Computed values

crystal	symmetry	theory	surface IP (HSE06) [eV]	surface HSE06 electron affinity [eV]
CuGa₃As₂Te₂ (114) surface	P4̄m2, #115	HSE06, as a correction to r2SCAN+rVV10	5.00	3.91